When ThSe (Fm-3m) is calculated with DFT-PBEsol, the phonon-limited (1/ρ)(dρ/dT) at T = 300 K is 0.34 % per K.
We ran DFT-PBEsol on La2GeSe (P4/mmm) and found that its phonon-limited (1/ρ)(dρ/dT) at T = 300 K is 0.35 % per K.
When CuZn3 (P6_3/mmc, No. 194) is calculated with DFT-PBEsol, the phonon-limited (1/ρ)(dρ/dT) at T = 300 K is 0.36 % per K.
We ran DFT-PBEsol on BaHgSbH (P4/nmm, No. 129) and found that its phonon-limited (1/ρ)(dρ/dT) at T = 300 K is 0.35 % per K.
When NiAs-type PtSn is calculated with DFT-PBEsol, the phonon-limited (1/ρ)(dρ/dT) at T = 300 K is 0.34 % per K.
We ran DFT-PBEsol on CaPdBN (P4/nmm, No. 129) and found that its phonon-limited (1/ρ)(dρ/dT) at T = 300 K is 0.45 % per K.